Na5CuAs2 (P63/mmc) / r2SCAN / Vzz(Cu): -9.58 ×10²¹ V/m² / Cu quadrupolar asymmetry parameter ηQ: 0.00 / magnitude of the Cu quadrupole coupling constant: 51.0 MHz / highest nuclear quadrupole resonance frequency of copper: 25.5 MHz / Vzz(As): -0.145 ×10²¹ V/m² / As quadrupolar asymmetry parameter ηQ: 0.00
cubic Fe₃Ir₁₃ (Im3̄m) / r2SCAN / bulk modulus: 321 GPa
orthorhombic As₃GaIn₅Sb₃ (Pmm2) / PET-OMat-S (machine-learned potential) / frequency of the lowest Γ-point optical mode (negative values denote imaginary frequencies): 30.75 cm⁻¹
CoP3 (Im-3), Se on P's site / r2SCAN with HSE06 band edges (remark: further charges may be stable) / (+/-) level relative to the valence band maximum: 0.12 eV / (+/-) level's depth below the conduction band minimum: 0.07 eV